Calculations on Pt2IrBa8 (C2/m) with DFT (r2SCAN) yield an elastic constant (C11) of 23.5 GPa, an elastic constant (C12) of 14.0 GPa, an elastic constant (C13) of 10.5 GPa, an elastic constant (C22) of 29.2 GPa, an elastic constant (C23) of 13.3 GPa and an elastic constant (C33) of 29.7 GPa.